Crystal; Symmetry; System; Method; Maximum first-shell bond length around palladium [Å]; ε⊥ (normal to the (001) plane) [%]
Cl5 F3 Pd2; Cm, no. 8; biaxially strained by -3.6% in the (001) plane; DFT (r2SCAN); 2.435; 4.276